First-principles data

[r2SCAN] Al5Ti2Hf (I4/mmm, #139): E_above_hull = 15 meV/atom, E_coh = 4.68 eV/atom, DOS at E_F = 0.53 per eV per atom, unenhanced Sommerfeld coefficient γ = 9.92 mJ/(mol K²), crystal density = 5.17 g/cm3, SOC-corrected formation energy = -0.464 eV/atom
[r2SCAN] TiMn2Fe (F-43m): E_above_hull = 92 meV/atom, E_coh = 3.98 eV/atom, DOS at E_F = 0.14 per eV per atom, unenhanced Sommerfeld coefficient γ = 1.36 mJ/(mol K²), crystal density = 6.78 g/cm3